First-principles data

| formula | space group | functional | result |
|---|---|---|---|
| orthorhombic Li₂GaRhTi₂O₈ | P2₁2₁2₁, no. 19 | r²SCAN+U | conventional cell volume (56 atoms) 575.1 Å³ |
| Zr3Sb4 | I4/mmm | DFT-r2SCAN | conventional cell volume 333.3 Å³; number of formula units Z 2; volume per atom 23.81 Å³ |